Computed values

At the DFT-r2SCAN level, C14 Laves phase Mg₂Yb shows a unit cell volume (12 atoms) of 321.8 Å³.
At the DFT-r2SCAN level, C15 uranium dialuminide shows a unit cell volume (Z = 8) of 472.8 Å³ and a volume per atom of 19.70 Å³.